- Ta2V3Si [P63/mmc]: phonons alone in r²SCAN, at 300 K mean free path of electrons at 300 K 2.0 nm